When ThSbI (space group F$\bar{4}$3m, cubic) is calculated with r2SCAN+rVV10, the magnetic moment is 0.00 μB per formula unit.

When IrSnBiO$_6$ (space group P$\bar{3}$1c, trigonal) is calculated with r2SCAN meta-GGA, the magnetic moment is 2.00 μB per formula unit.

When Mn$_4$Pt$_7$ (space group P$\bar{1}$, triclinic) is calculated with DFT (PBEsol) (remark: not the ground state), the M$_{tot}$ is 16.43 μB per formula unit.

When ZnW$_2$V$_2$Ti$_2$ (space group I4/mmm, tetragonal) is calculated with r2SCAN meta-GGA, the magnetic moment is 0.00 μB/formula unit.

We ran optPBE-vdW on Cu$_3$Ni$_2$Pt (space group P3m1, trigonal) and found that its total spin moment is 0.28 μB/formula unit.

When NiCoCaSi$_2$ (space group I$\bar{4}$m2, tetragonal) is calculated with r2SCAN meta-GGA, the magnetic moment is 0.00 μB/formula unit.

When BiMg$_3$BaSb$_2$Te (space group P$\bar{3}$m1, trigonal) is calculated with optB86b-vdW, the M$_{tot}$ is 0.00 μB per formula unit.

When iron diboride (FeB$_2$) (space group P6/mmm, hexagonal) is calculated with optB88-vdW, the net moment per formula unit is 0.79 μB.

We ran r2SCAN meta-GGA on Co2IrPt (space group R-3m) and found that its M$_{tot}$ per f.u. is 4.86 Bohr magnetons.

We ran r2SCAN meta-GGA on Ca2Sc3Sn4 (space group P21/c) and found that its M$_{tot}$ is 0.93 μB per formula unit.

We ran r2SCAN meta-GGA on CdCa$_3$O$_4$ (space group Pm$\bar{3}$m, cubic) and found that its net magnetic moment is 0.00 μB per formula unit.

When strontium bromide iodide (SrIBr) (space group Pnma, orthorhombic) is calculated with r2SCAN meta-GGA, the magnetic moment is 0.00 μB/formula unit.